At the HSE06 with spin-orbit coupling level, Cs2Pb2Po(CO3)F2 in P3m1 shows a HSE06 band gap including spin-orbit coupling of 0.19 eV and an E_g^dir − E_g (HSE06+SOC) of 0.00 eV.